Calculated properties

MnP-type FeAs [Pnma] by r²SCAN -> heat capacity at 50 K and constant volume 7.8 J/(mol K), heat capacity at 100 K and constant volume 26.4 J/(mol K), heat capacity at 200 K and constant volume 41.6 J/(mol K), heat capacity at 298 K and constant volume 46.0 J/(mol K), heat capacity at 600 K and constant volume 48.8 J/(mol K), heat capacity at 1000 K and constant volume 49.6 J/(mol K) [measured: heat capacity = 50.36 J/(mol K) (westerveldite, 298.15 K)]
Fe2Ni [Immm], +2% biaxial strain in the (010) plane by PBEsol+DMFT -> electronic specific-heat coefficient γ 43.41 mJ/(mol K²)
orthorhombic Ag₃SF₆ [Cmc2₁] by r2SCAN+rVV10 -> energy above the ground-state hull 135 meV atom⁻¹, cohesive energy 3.07 eV per atom, density of states at the Fermi level 0.03 per eV per atom, band value of the electronic specific heat coefficient 0.7 mJ/(mol K²), density 5.40 g/cm3
cubic Yb₂Fe₂O₇ [Fd3̄m] by r2SCAN+U -> energy above the ground-state hull 16 meV atom⁻¹, density of states at the Fermi level 0.17 per eV per atom, band value of the electronic specific heat coefficient 4.4 mJ/(mol K²), density 7.74 g/cm3, ΔE_f with SOC -2.412 eV per atom
tetragonal EuRuRhGe₂ [I4̄m2] by r²SCAN -> energy above the ground-state hull 0.0 meV atom⁻¹, cohesive energy 5.11 eV per atom, density of states at the Fermi level 0.61 per eV per atom, band value of the electronic specific heat coefficient 7.15 mJ/(mol K²), density 9.04 g/cm3
CuCd2GaSe4 [I-42m] by r2SCAN, harmonic, at constant volume -> harmonic heat capacity C_V at 298 K (r2SCAN) 191.2 J/(mol K)
monoclinic Cr₂TaNbC₄ [P2/m] by PBEsol+DMFT -> electronic specific-heat coefficient γ 55.632 mJ/(mol K²)
orthorhombic Zr₆Co₂Al [Immm] by r²SCAN -> energy above the ground-state hull 95 meV atom⁻¹, cohesive energy 5.43 eV per atom, density of states at the Fermi level 0.87 per eV per atom, band value of the electronic specific heat coefficient 18.36 mJ/(mol K²), density 6.49 g/cm3
amorphous Si₈₆N₁₄ (density 2.344 g/cm³) by r2SCAN+rVV10 (remark: a learned potential made the glass) -> phonon entropy S_ph (T = 300 K) 2.21 k_B per atom, zero-point energy (ZPE) 68.5 meV atom⁻¹
rhombohedral Cs₄CdNi₃F₁₂ [R3̄m] by r2SCAN+U -> heat capacity at 50 K and constant volume 134 J/(mol K), heat capacity at 100 K and constant volume 270 J/(mol K), heat capacity at 200 K and constant volume 402 J/(mol K), heat capacity at 298 K and constant volume 448 J/(mol K), heat capacity at 600 K and constant volume 486 J/(mol K), heat capacity at 1000 K and constant volume 494 J/(mol K)
rhombohedral TcMn₃Si₄ [R3] by r2SCAN, quasi-harmonic to first order, at constant pressure, with the electrons' part, if any -> heat capacity at constant pressure at 300 K (r2SCAN) 178.4 J/(mol K)
tetragonal Ba₂CuCl₆ [I4/mmm] by PBEsol+DMFT -> electronic specific-heat coefficient γ 5.895 mJ/(mol K²)
orthorhombic Ca₅Ga₂N₄ [Cmce] by r²SCAN -> vibrational entropy at 50 K 16 J/(mol K), vibrational entropy at 100 K 67 J/(mol K), vibrational entropy at 200 K 176 J/(mol K), vibrational entropy at 298 K 263 J/(mol K), vibrational entropy at 600 K 438 J/(mol K), vibrational entropy at 1000 K 574 J/(mol K)
hexagonal CaRu₃B₂ [P6/mmm] by r²SCAN -> energy above the ground-state hull 59 meV atom⁻¹, cohesive energy 5.85 eV per atom, density of states at the Fermi level 0.66 per eV per atom, band value of the electronic specific heat coefficient 9.36 mJ/(mol K²), density 7.66 g/cm3
orthorhombic Hf₂ZrFe₄Ge₄ [Immm] by PBEsol+DMFT -> electronic specific-heat coefficient γ 51.70 mJ/(mol K²)
monoclinic CoNiSb₄ [P2/m] by r²SCAN -> energy above the ground-state hull 33 meV atom⁻¹, cohesive energy 3.41 eV per atom, density of states at the Fermi level 0.26 per eV per atom, band value of the electronic specific heat coefficient 3.72 mJ/(mol K²), density 8.09 g/cm3, ΔE_f with SOC -0.144 eV per atom
PdTl [P63/mmc] by first-order quasi-harmonic phonons in HSE06 (with r2SCAN's k-mesh correction) -> α_L (directional avg., 300 K, HSE06) 16.0 ppm/K, average linear CTE (300–1000 K, HSE06) 16.3 ppm/K, thermodynamic Grüneisen parameter at 300 K calculated with the HSE06 hybrid functional 2.00, HSE06 thermal pressure coefficient at 300 K 3.75 MPa/K, B_Reuss at 300 K from HSE06 73.5 GPa, constant-pressure heat capacity C_p at 300 K (HSE06) 50.8 J/(mol K)
tetragonal Hf₃GeO₈ [I4̄2m] by r2SCAN, harmonic, at constant volume -> harmonic heat capacity C_V at 298 K (r2SCAN) 220 J/(mol K)
Pd4Pt2Sn [C2/m] by r²SCAN -> energy above the ground-state hull 0.0 meV atom⁻¹, cohesive energy 4.74 eV per atom, density of states at the Fermi level 0.61 per eV per atom, band value of the electronic specific heat coefficient 10.08 mJ/(mol K²), density 14.24 g/cm3, ΔE_f with SOC -0.301 eV per atom
monoclinic barium selenate (BaSeO4) [P2₁/c] by r²SCAN -> heat capacity at 50 K and constant volume 34.8 J/(mol K), heat capacity at 100 K and constant volume 64.8 J/(mol K), heat capacity at 200 K and constant volume 95.4 J/(mol K), heat capacity at 298 K and constant volume 113.4 J/(mol K), heat capacity at 600 K and constant volume 136.8 J/(mol K), heat capacity at 1000 K and constant volume 144.6 J/(mol K)
orthorhombic BaFePu₂N₄ [Cmcm] by r²SCAN -> energy above the ground-state hull 0.0 meV atom⁻¹, cohesive energy 5.18 eV per atom, density of states at the Fermi level 0.50 per eV per atom, band value of the electronic specific heat coefficient 9.52 mJ/(mol K²), density 9.82 g/cm3, ΔE_f with SOC -1.171 eV per atom
orthorhombic PtRh [Pmmn] by GGA-PBEsol -> lowest zone-centre optic mode frequency (negative when imaginary) 99.08 1/cm, linear CTE α_avg (300 K) 7.879 ppm/K, heat-capacity-weighted average of the mode Grüneisen parameters at 300 K 2.390, heat capacity at 300 K under constant pressure 50.62 J/(mol K), entropy S at T = 298.15 K 71.16 J/(mol K)
rhombohedral Sc₂MoAl₃ [R3̄m] by r²SCAN -> energy above the ground-state hull 0.0 meV atom⁻¹, cohesive energy 4.54 eV per atom, density of states at the Fermi level 0.52 per eV per atom, band value of the electronic specific heat coefficient 7.32 mJ/(mol K²), density 4.08 g/cm3
hexagonal V₃Nb₃Ge₂Si [P6̄2m], at 20 GPa by PBEsol+DMFT -> electronic specific-heat coefficient γ 40.023 mJ/(mol K²)
monoclinic Th₂Mn₂Si₂C [C2/m] by r²SCAN -> energy above the ground-state hull 0.0 meV atom⁻¹, cohesive energy 5.63 eV per atom, density of states at the Fermi level 0.57 per eV per atom, band value of the electronic specific heat coefficient 9.38 mJ/(mol K²), density 8.44 g/cm3, ΔE_f with SOC -0.590 eV per atom
amorphous Sb₂₂Te₆₅Se₁₃ (at.%) by r2SCAN+rVV10 (remark: a learned potential made the glass) -> phonon entropy S_ph (T = 300 K) 6.06 k_B per atom, zero-point energy (ZPE) 17.1 meV atom⁻¹
orthorhombic TaNiGe [Pnma] by r2SCAN, quasi-harmonic to first order, at constant pressure, with the electrons' part, if any -> heat capacity at constant pressure at 300 K (r2SCAN) 71.7 J/(mol K)
hexagonal Zr₃NiPtAuAl₃ [P6̄] by r²SCAN -> energy above the ground-state hull 6 meV atom⁻¹, cohesive energy 5.48 eV per atom, density of states at the Fermi level 0.43 per eV per atom, band value of the electronic specific heat coefficient 9.09 mJ/(mol K²), density 8.54 g/cm3, ΔE_f with SOC -0.874 eV per atom
tetragonal LaInO [P4/nmm] by r²SCAN -> energy above the ground-state hull 29 meV atom⁻¹, cohesive energy 5.34 eV per atom, density of states at the Fermi level 0.48 per eV per atom, band value of the electronic specific heat coefficient 3.39 mJ/(mol K²), density 6.25 g/cm3
orthorhombic Hf₂Rh₅Pt [Pbam] by r²SCAN -> energy above the ground-state hull 0.0 meV atom⁻¹, cohesive energy 6.57 eV per atom, density of states at the Fermi level 0.60 per eV per atom, band value of the electronic specific heat coefficient 11.28 mJ/(mol K²), density 14.61 g/cm3, ΔE_f with SOC -0.868 eV per atom
indium antimonide-IV (InSb) [Cmcm] by r2SCAN+rVV10 -> heat capacity at 50 K and constant volume 30.6 J/(mol K), heat capacity at 100 K and constant volume 43.2 J/(mol K), heat capacity at 200 K and constant volume 48.0 J/(mol K), heat capacity at 298 K and constant volume 49.0 J/(mol K), heat capacity at 600 K and constant volume 49.6 J/(mol K), heat capacity at 1000 K and constant volume 49.8 J/(mol K) [measured: InSb (zincblende, F-43m): heat capacity = 49.2 J/(mol K) (300 K)]
rhombohedral Sr₃PtO₆ [R3̄] by r²SCAN -> energy above the ground-state hull 63 meV atom⁻¹, cohesive energy 4.86 eV per atom, density of states at the Fermi level 0.61 per eV per atom, band value of the electronic specific heat coefficient 14.4 mJ/(mol K²), density 5.76 g/cm3, ΔE_f with SOC -2.077 eV per atom